{"compound": "MoO₃", "space_group": "#129", "method": "DFT (PBEsol)", "cell volume V [Å³]": 112.0, "number of formula units Z": 2, "volume per atom [Å³]": 14.00}
{"compound": "GaZnAu₂La", "space_group": "#119", "method": "r²SCAN+SOC", "unit cell volume (10 atoms) [Å³]": 208.6}
{"compound": "ordered Mg₀.₇₅Zn₀.₂₅Se", "space_group": "#187", "method": "PW91", "cell volume [Å³]": 196.7, "number of atoms in the cell": 8}
{"compound": "WReF8", "space_group": "Cmmm", "method": "r²SCAN+U", "cell volume V [Å³]": 252.6, "number of atoms in the cell": 20, "volume per atom [Å³]": 12.63}